Simulation summary

Within HSE06 hybrid DFT, Na4NiRhO6 (#5) is found to have a theoretical min. direct gap of 1.56 eV.
Ca2Hf3O8 (#12) was studied in HSE06 hybrid DFT, where its theoretical min. direct gap equals 5.98 eV, its ρ_calc equals 6.71 g/cm3 and its decomposition energy (negative if stable) equals 44 meV atom⁻¹.